First-principles data

Formula  Symmetry  measured  Functional  Result
antifluorite Rb2Te  Fm-3m  -  DFT-PBE  lowest optical phonon at the zone centre (negative if imaginary) 68.80 cm⁻¹; mean linear thermal expansion coefficient at 300 K 30.63 10⁻⁶/K; mean Grüneisen parameter at 300 K 1.355; heat capacity at constant pressure at 300 K 77.01 J/(mol K); entropy at 298.15 K 170.37 J/(mol K)
rhombohedral ordered AlP0.5As0.5  R3m, rhombohedral  -  DFT-PBEsol  lowest optical phonon at the zone centre (negative if imaginary) 85.34 cm⁻¹; mean linear thermal expansion coefficient at 300 K 3.709 10⁻⁶/K; mean Grüneisen parameter at 300 K 0.537; heat capacity at constant pressure at 300 K 42.88 J/(mol K); entropy at 298.15 K 48.30 J/(mol K)
InAl2P2N  I-4m2  -  DFT-PBEsol  lowest optical phonon at the zone centre (negative if imaginary) 79.65 cm⁻¹; mean linear thermal expansion coefficient at 300 K 4.374 10⁻⁶/K; mean Grüneisen parameter at 300 K 0.641; heat capacity at constant pressure at 300 K 123.72 J/(mol K); entropy at 298.15 K 135.30 J/(mol K)
orthorhombic tungsten aluminum boride (WAlB)  Cmcm, orthorhombic  -  DFT-PBEsol  lowest optical phonon at the zone centre (negative if imaginary) 132.7 cm⁻¹; mean linear thermal expansion coefficient at 300 K 6.558 10⁻⁶/K; mean Grüneisen parameter at 300 K 1.675; heat capacity at constant pressure at 300 K 58.86 J/(mol K); entropy at 298.15 K 57.90 J/(mol K)
rhombohedral LuBS3  R-3c, rhombohedral  -  DFT-PBEsol  lowest optical phonon at the zone centre (negative if imaginary) 17.40 cm⁻¹; mean linear thermal expansion coefficient at 300 K 1.425 10⁻⁶/K; mean Grüneisen parameter at 300 K 0.177; heat capacity at constant pressure at 300 K 102.60 J/(mol K); entropy at 298.15 K 144.20 J/(mol K)
wurtzite aluminum phosphide (AlP)  -  AlP (F-43m): heat capacity = 42 J/(mol K) (298 K); AlP (zinc blende, F-43m): linear thermal expansion coefficient = 4.5 10⁻⁶/K  DFT-PBEsol  lowest optical phonon at the zone centre (negative if imaginary) 99.12 cm⁻¹; mean linear thermal expansion coefficient at 300 K 2.604 10⁻⁶/K; thermal expansion coefficient across the c axis at 300 K 2.715 10⁻⁶/K; thermal expansion coefficient along the c axis at 300 K 2.380 10⁻⁶/K; mean Grüneisen parameter at 300 K 0.405; heat capacity at constant pressure at 300 K 41.36 J/(mol K)
rhombohedral NaInS2  R-3m, rhombohedral  -  PET-OMAD-S (machine-learned potential)  lowest optical phonon at the zone centre (negative if imaginary) 121.2 cm⁻¹; mean linear thermal expansion coefficient at 300 K 21.21 10⁻⁶/K; thermal expansion coefficient across the c axis at 300 K 18.96 10⁻⁶/K; thermal expansion coefficient along the c axis at 300 K 25.73 10⁻⁶/K; mean Grüneisen parameter at 300 K 1.588; heat capacity at constant pressure at 300 K 96.32 J/(mol K)
tetragonal TaWN  P4/nmm, tetragonal  -  PET-OMAD-S (machine-learned potential)  lowest optical phonon at the zone centre (negative if imaginary) 108.3 cm⁻¹; mean linear thermal expansion coefficient at 300 K 4.563 10⁻⁶/K; mean Grüneisen parameter at 300 K 1.567; heat capacity at constant pressure at 300 K 62.49 J/(mol K); entropy at 298.15 K 72.84 J/(mol K)